Computed values

When Al5Ni4Rh (space group #123) is calculated with r2SCAN, the elastic modulus c11 is 260 GPa, the elastic modulus c12 is 139 GPa, the elastic modulus c13 is 156 GPa, the elastic modulus c33 is 238 GPa, the elastic modulus c44 is 132 GPa and the elastic modulus c66 is 130 GPa.

When HfTi3Zn2 (space group #99) is calculated with r2SCAN, the Hf 5d partial density of states at the Fermi level per eV per Hf atom is 0.70, the Ti 3d partial density of states at the Fermi level per eV per Ti atom is 1.13 and the Zn 3d partial density of states at the Fermi level per eV per Zn atom is 0.019.

When AsBa2P3Sb2 (space group #1) is calculated with PBEsol, the theoretical energy band gap is 0.00 eV.

When AgBa4Pt (space group #15) is calculated with r2SCAN+rVV10, the exfoliation energy is 35.8 meV/Å^2, the exfoliation energy E_exf is 183 meV per atom, the N(EF) of the monolayer is 0.77 per eV per atom, the work function W of the 2D sheet is 2.40 eV and the single-layer thickness (outermost atoms, center to center) is 6.79 angstrom.

When In5Sr6Zn (space group #65) is calculated with r2SCAN, the Sr 4d partial density of states at the Fermi level per eV per Sr atom is 0.42, the Zn 3d partial density of states at the Fermi level per eV per Zn atom is 0.004, the In 5s partial density of states at the Fermi level per eV per In atom is 0.040 and the In 5p partial density of states at the Fermi level per eV per In atom is 0.60.

We ran r2SCAN on CaNi2Pt (space group R-3m) and found that its average Bader volume of Ca is 12.5 Å³, its average Bader volume of Ni is 14.6 Å³ and its average Bader volume of Pt is 20.8 Å³.

We ran r2SCAN on MgO6V2 (space group #15) and found that its r2SCAN band gap without spin-orbit coupling is 3.24 eV.

When Rh5Ti (space group #65) is calculated with r2SCAN, the L* (CIELAB colour) is 87, the CIE a* is 1, the colour coordinate b* is 0.00 and the chroma in the CIE L*a*b* colour space is 1.

When Bi2Hf3Pt4Sb2 (space group #121) is calculated with HSE06 + SOC, the S_undoped(600 K) is -176 uV/K and the S_undoped(900 K) is -126 uV/K.

When Cu3TiO4 (space group P21/c) is calculated with r2SCAN+U and HSE06, the highest polar LO phonon frequency is 733 cm^-1.

When In2NOSc4Zr2 (space group #139) is calculated with HSE06, the density of states N(E) averaged over approximately EF ± 0.2 eV is 0.565 states/eV per atom.

We ran r2SCAN+U on Na2BiCrF8 (space group Cmmm) and found that its mh* along a is 30 m₀ and its hole effective mass along the b axis is 38 m₀.

We ran r2SCAN+D3(BJ)-ATM on MgPd4Sn2Y(11-20) surface (space group #166) (6.9 Å film) (remark: doubtful: it includes the strain energy of another functional's geometry) and found that its surface energy is 1.26 J/m^2.

We ran r2SCAN on Nb2Ni2Zn (space group #127) and found that its heat of formation is -0.16 eV/atom.

When Mg3Ni3O8Pt (space group #166) is calculated with r2SCAN+U, the site-averaged Ni spin moment (incl. induced contributions) is 2 Bohr magnetons.

When KNa2YSi6O15 (space group Imma) is calculated with r2SCAN, the principal EFG component Vzz at the K site is 1.07 ×10²¹ V/m², the ηQ(K) is 0.88, the abs(CQ) for K is 1.56 MHz, the K NQR frequency ν_NQR (highest line) is 0.873 MHz, the principal EFG component Vzz at the Na site is 1.14 ×10²¹ V/m² and the ηQ(Na) is 0.72.

When Sc6RhAu5 (space group Cmmm) is calculated with r2SCAN, the unscreened plasma frequency is 4.64 eV, the √⟨v_F²⟩ is 5.09 ×10⁵ m/s, the resistivity–mean free path product (ρλ) is 12.6 ×10⁻¹⁶ Ω m², the lowest plasma frequency ωp is 4.05 eV, the largest principal plasma frequency is 5.54 eV and the ρλ product along the best axis is 9.64 ×10⁻¹⁶ Ω m².

When Mn2Ti4Y (space group #139) is calculated with r2SCAN, the max. atomic moment is 3.47 Bohr magnetons, the Js is 0.00 T, the absolute spin polarisation at the Fermi level is 0.00 % and the FM stabilisation energy against the most favourable competing order is -12 meV per magnetic atom.

When Fe6GaGe (space group #123) is calculated with r2SCAN (remark: elastically unstable), the elastic modulus c11 is 303 GPa, the elastic modulus c12 is 34.3 GPa, the elastic modulus c13 is 128 GPa, the elastic modulus c33 is 260 GPa, the elastic modulus c44 is 72.2 GPa and the elastic modulus c66 is -13.5 GPa.

When BaCuAgAs2 (space group I-4m2) is calculated with r2SCAN, the dNN(Ag–As) is 2.63 angstrom, the dNN(Cu–As) is 2.63 angstrom and the dNN(Ba–As) is 3.45 angstrom.

We ran r2SCAN on AlIn3N4 (space group #8) (remark: signs depend on the cell's orientation) and found that its e11 is 0.44 C m⁻², its e12 is -0.62 C m⁻², its e13 is 0.08 C m⁻², its e15 is 0.66 C m⁻², its e24 is 0.05 C m⁻² and its e26 is -0.48 C m⁻².

We ran rev-vdW-DF2 on MnN2Se2 (space group #164) and found that its volume is 20.6 Å³ per atom.

We ran r2SCAN+rVV10 with HSE06 band edges on Fe at the In position (Fe_{In}) in GeIn2Se (space group #122) (remark: further charges may be stable) and found that its N_unpaired (q = 0) is 5.

We ran PBEsol+SOC on AlPd2Y (space group #166) and found that its density of states N(E) averaged over approximately EF ± 0.2 eV is 0.527 states/eV per atom and its mean carrier speed at the Fermi energy is 5.968 10⁵ m/s.

When Au3Sr2 (space group #63) is calculated with r2SCAN, the Fermi-level density of states is 0.37 per eV per atom.

When BaGa3Rh2 (space group #63) is calculated with r2SCAN with the coupling to phonons, the Sommerfeld constant from r2SCAN with any spin-orbit coupling correction included is 7.86 mJ/(mol K²).

When Al3Co2Fe2Si (space group #123) (+2% uniaxial strain along [001]) is calculated with PBEsol, the unit-cell parameter a is 2.798 angstrom, the unit cell dimension c is 11.46 angstrom, the ρ_calc is 6.266 g/cm³, the average nearest-neighbor distance is 2.408 angstrom, the minimum first-shell coordination distance d_min of Fe is 2.427 angstrom and the first-shell Fe bond distance (max.) is 2.463 angstrom.

When La4SnGe3 (space group Cm) (-1% biaxial strain in the (010) plane) is calculated with PBEsol, the lowest zone-center optical phonon frequency (negative if imaginary) is 61.45 cm^-1.

When C10H8N6Se2Zn(001) surface (space group #64) (outermost layer Se, subsurface 2 H, C2N2 (out of C2N3), C, C4H4, C2N3, 2 H and Zn, from the bulk band edges) is calculated with r2SCAN+rVV10, the surface ionisation energy is 6.36 eV.

When nickelaustinite AsCaHNiO5 is calculated with r2SCAN+U, the rms displacement of O along the a axis at 298 K is 0.085 angstrom, the rms displacement of O along the b axis at 298 K is 0.091 angstrom and the rms thermal displacement of O atoms parallel to c at 298 K is 0.087 angstrom.

We ran HSE06 on C3Mn4O (space group #65) and found that its net magnetization is 1.68 μ_B/atom.

When F8OsTl3 (space group #186) is calculated with r2SCAN, the average Bader volume of Tl is 28.5 Å³, the average Bader volume of Os is 10.5 Å³ and the average Bader volume of F is 14.8 Å³.